DFT results

Within DFT (r2SCAN), Lu$_{2}$NbO$_{6}$H (space group P1) is found to have an atomic volume of 12 Å3/atom. tantalum diphosphide (space group P6/mmm) was studied in DFT (r2SCAN), where its product of resistivity and electron mean free path in the ab plane equals 6.227 10⁻¹⁶ Ω m² and its out-of-plane (c-axis) ρλ product equals 4.534 10⁻¹⁶ Ω m². Measurements on PdSb2 (Pa-3) find a density of 8.625 g/cm³ (pyrite, 298 K). pyrite-type palladium diantimonide was studied in DFT (r2SCAN), where its mass density equals 8.37 g/cm3, its cohesive energy equals 3.41 eV/atom and its density of states at the Fermi level equals 0.295 per eV per atom. ZnK₄P₂ (space group R3̄m) was studied in DFT (PBEsol), where its computed band gap equals 1.0 eV. Within hybrid DFT (HSE06), Mg$_{5}$Ca$_{7}$Te$_{4}$O$_{24}$ (space group R3) is found to have a computed band gap of 4.7 eV. TiFe6Si6 (space group Cmmm) was studied in DFT (PBE) (remark: doubtful), where its density of states within about 0.4 eV of the Fermi energy equals 0.834 states/eV per atom and its maximum site-projected spin moment equals 1.379 Bohr magnetons. CuC4N3 (space group Ima2) was studied in DFT (r2SCAN) (remark: without LO-TO splitting), where its highest phonon wavenumber at q = 0 (without LO–TO splitting) equals 2291 cm⁻¹. Within DFT (r2SCAN), OsRuB$_{2}$ (space group Imm2) is found to have a frequency of the softest optical mode at the Brillouin-zone center of 213 cm⁻¹ and a highest Γ-point phonon frequency without LO–TO splitting of 640 cm⁻¹.